crystal; space group; functional; result
TiTa2V2B6; Cmmm; r2SCAN; "C44 239 GPa; C55 274 GPa; C66 230 GPa"
cubic InIrMgNi; F-43m; r2SCAN; "C11 168 GPa; C12 132 GPa; C44 93.8 GPa"
orthorhombic B4HfTa; Immm; r2SCAN; "C44 258 GPa; C55 254 GPa; C66 255 GPa"
rhombohedral La3Pd8Sr; R3m; r2SCAN; "C11 156 GPa; C12 87.4 GPa; C13 80.4 GPa; C33 165 GPa; C44 27.4 GPa; C14 -9.8 GPa"
monoclinic La2RhSi2; C2/m; r2SCAN; "C44 51.9 GPa; C55 38.5 GPa; C66 47.6 GPa; C15 8.5 GPa; C25 -3.5 GPa; C35 -2.6 GPa"
orthorhombic BaCeS3; Pnma; r²SCAN+rVV10; "C44 20.7 GPa; C55 29.8 GPa; C66 26.0 GPa"
orthorhombic LaPtSr; Pmmn; r²SCAN+rVV10; "C11 51.0 GPa; C12 26.0 GPa; C13 15.9 GPa; C22 80.7 GPa; C23 12.2 GPa; C33 24.4 GPa"
monoclinic dibarium trisilicate; P21; r2SCAN; "C44 36.7 GPa; C55 37.0 GPa; C66 37.2 GPa; C15 5.2 GPa; C25 3.2 GPa; C35 -5.6 GPa"
tetragonal Al2CuIr2MnTi2; P-4m2; r2SCAN; "C11 370 GPa; C12 109 GPa; C13 157 GPa; C33 312 GPa; C44 131 GPa; C66 88.2 GPa"
monoclinic C11H14N2O2; C2/c; r²SCAN+rVV10; C46 -0.8 GPa
tetragonal Ag2LaZn4; I4/mmm; r2SCAN; "C11 151 GPa; C12 52.8 GPa; C13 45.4 GPa; C33 174 GPa; C44 17.5 GPa; C66 28.2 GPa"
C6H8KN5O2; C2/c; r²SCAN+rVV10; "C11 21.2 GPa; C12 13.1 GPa; C13 12.3 GPa; C22 52.2 GPa; C23 12.9 GPa; C33 21.1 GPa"